First-principles data

We ran r2SCAN+D3(BJ)+SOC on tetragonal YC2 in I4/mmm and found that its volume of the conventional unit cell (Z = 2) is 82.60 Å³.
We ran HSE06 on HfIn2Ru8Sc5 in P2/m and found that its volume of the conventional unit cell is 260.4 Å³ and its number of atoms in the cell is 16.
We ran r2SCAN on AlN2V in R-3m and found that its volume of the conventional unit cell (hexagonal axes) is 103.8 Å³ and its number of atoms in the cell is 12.
When Al2InN4Sc in R-3m is calculated with PBEsol, the volume of the conventional unit cell (hexagonal axes) is 242.2 Å³ and the number of atoms in the cell is 24.
We ran RPBE on B1 cerium monosulfide and found that its volume of the conventional unit cell is 190.9 Å³, its number of atoms in the cell is 8 and its volume per atom is 23.86 Å³.
When Al9La11Ni4 in Cmmm is calculated with r2SCAN, the volume of the conventional unit cell is 1192 Å³, the number of atoms in the cell is 48 and the volume per atom is 24.84 Å³.
When CrNpO6Sr2 in C2/m is calculated with r2SCAN+U, the volume of the conventional unit cell is 268.8 Å³ and the number of formula units Z is 2.
When Ba4GePb2SiZn4 in Imm2 is calculated with SG4, the volume of the conventional unit cell is 698.4 Å³, the number of atoms in the cell is 24 and the volume per atom is 29.10 Å³.
When As8In3O32TlY4 in I-42m is calculated with B3LYP, the volume of the conventional unit cell (Z = 2) is 1256 Å³ and the volume per atom is 13.08 Å³.
When HfTa2Si6 in C222 is calculated with r2SCAN, the volume of the conventional unit cell (18 atoms) is 268.0 Å³.
We ran MACE-MPA-0+D3(BJ) (machine-learned potential) on HfZrSn2O8 in Cmm2 and found that its volume of the conventional unit cell (24 atoms) is 303.0 Å³.
We ran r2SCAN on Ba7Sr6 in Cm and found that its volume of the conventional unit cell is 1651 Å³, its number of formula units Z is 2 and its volume per atom is 63.49 Å³.
We ran r2SCAN+rVV10 on Ba2N2Zn in I4/mmm and found that its volume of the conventional unit cell (10 atoms) is 221.3 Å³.
When cubic TiS2 in Fd-3m is calculated with r2SCAN, the volume of the conventional unit cell is 943.9 Å³, the number of atoms in the cell is 48 and the volume per atom is 19.66 Å³.
We ran PBEsol on Fe2PbS3 in Cmcm and found that its volume of the conventional unit cell is 420.0 Å³ and its number of formula units Z is 4.
We ran PET-OMat-S (machine-learned potential) on Au2NiSn4 in C2/m and found that its volume of the conventional unit cell is 315.3 Å³ and its number of atoms in the cell is 14.
We ran PET-OMat-S (machine-learned potential) on N2NbRu in P-6 and found that its volume of the conventional unit cell is 134.5 Å³ and its number of formula units Z is 3.
We ran r2SCAN on C3NNb4 in Pmm2 and found that its volume of the conventional unit cell (8 atoms) is 91.04 Å³.
When CoZr2 in I4/mcm is calculated with PBEsol, the volume of the conventional unit cell is 212.0 Å³ and the number of formula units Z is 4.
We ran r2SCAN+U on FeVO4·H2O in P-1 and found that its volume of the conventional unit cell is 191.2 Å³ and its number of atoms in the cell is 18.
When Al3Co2Rh in P4/mmm is calculated with MACE-MPA-0 (machine-learned potential), the volume of the conventional unit cell (Z = 1) is 73.51 Å³ and the volume per atom is 12.25 Å³.
We ran PET-OMat-S+D3(BJ) (machine-learned potential) on wurtzite MgTe in P63mc and found that its volume of the conventional unit cell (Z = 2) is 132.2 Å³.
We ran r2SCAN+rVV10 on RhZr2 in I4/mmm and found that its volume of the conventional unit cell (6 atoms) is 114.4 Å³.
We ran PBEsol on LaLuY2O6 in Cm and found that its volume of the conventional unit cell (20 atoms) is 275.1 Å³ and its volume per atom is 13.75 Å³.